According to r²SCAN, BiLaSb₄ in P2₁/m, no. 11 has a cell volume V (Z = 2) of 390.4 Å³ and a volume per atom of 32.53 Å³.
At the HISS level, AgBa₂SbO₆ in I4/m, no. 87 shows a unit cell volume (20 atoms) of 284.1 Å³.
At the GGA-PBEsol level, indium disilicate (In₂Si₂O₇) in C2/m, no. 12 shows a cell volume V of 265.2 Å³ and a number of atoms in the cell of 22.
According to optB88-vdW, GaAgZr in P6₃/mmc, no. 194 has a conventional cell volume of 110.6 Å³ and a number of atoms in the cell of 6.
At the r2SCAN+rVV10 level, AuCo₂MnN in P4/mmm, no. 123 shows a unit cell volume of 57.74 Å³, a number of formula units Z of 1 and a volume per atom of 11.55 Å³.
According to MACE-MPA-0 (machine-learned potential), Sn₈AuSb in C222, no. 21 has a unit cell volume of 557.2 Å³ and a number of atoms in the cell of 20.
According to r²SCAN, K2HgF6 in P-3m1 has a unit cell volume of 139.8 Å³ and a number of atoms in the cell of 9.
According to r2SCAN+rVV10, Ga₅As₃Te₂Se in Pmm2, no. 25 has a volume of the unit cell of 278.3 Å³ and a number of formula units Z of 1.
At the HSE level, AuAgPt₂Zr₈ in I4/mmm, no. 139 shows a cell volume V (Z = 2) of 493.6 Å³ and a volume per atom of 20.57 Å³.
At the r²SCAN level, Al₅Ga₃PAs₇ in Pm, no. 6 shows a unit cell volume (16 atoms) of 360.2 Å³ and a volume per atom of 22.51 Å³.
According to r²SCAN, Li2ScCuAs2 in P3m1 has a unit-cell volume of 92.16 Å³ and a number of formula units Z of 1.
According to GGA-PBEsol, FeCoPt2 in Cmmm has a cell volume V (32 atoms) of 422.8 Å³.
According to r2SCAN+rVV10, ReBa₃N₄Br in Pnma, no. 62 has a unit cell volume (Z = 4) of 787.3 Å³ and a volume per atom of 21.87 Å³.
At the r2SCAN+rVV10 level, BiMnLa in P2₁/m, no. 11 shows a volume of the conventional unit cell of 163.7 Å³ and a number of atoms in the cell of 6.
According to r2SCAN+rVV10, PdAg₂P₂O₇ in C2/c, no. 15 has a cell volume V (48 atoms) of 632.2 Å³.
At the r²SCAN level, CrGa in R-3m shows a conventional cell volume (hexagonal axes, 78 atoms) of 1165 Å³.
According to AM05, Ni₂CoMn in F-43m, no. 216 has a unit cell volume (16 atoms) of 174.1 Å³.
At the DFT-LDA level, matlockite-type SrFCl shows a unit cell volume of 110.1 Å³ and a number of formula units Z of 2.
At the GGA-PBEsol level, ScGaO₃ in R-3c, no. 167 shows a volume of the conventional unit cell (hexagonal axes, 30 atoms) of 345.8 Å³.
According to GGA-PBEsol, TaTi3Zn2Si2 in C2/m has a unit-cell volume of 233.2 Å³, a number of atoms in the cell of 16 and a volume per atom of 14.57 Å³.
At the GGA-PBEsol level, AgPtZr in I4mm, no. 107 shows a cell volume of 105.8 Å³ and a number of formula units Z of 2.
According to MACE-MPA-0 (machine-learned potential), SnGeSi₂O₈ in Cmm2, no. 35 has a volume of the unit cell of 228.5 Å³, a number of formula units Z of 2 and a volume per atom of 9.521 Å³.
At the GGA-PBE level, LiRb₅S₆ in Amm2, no. 38 shows a unit-cell volume (Z = 2) of 837.8 Å³.
At the r²SCAN level, Ga₅PN₃Sb in Imm2, no. 44 shows a unit-cell volume of 315.4 Å³, a number of formula units Z of 2 and a volume per atom of 15.77 Å³.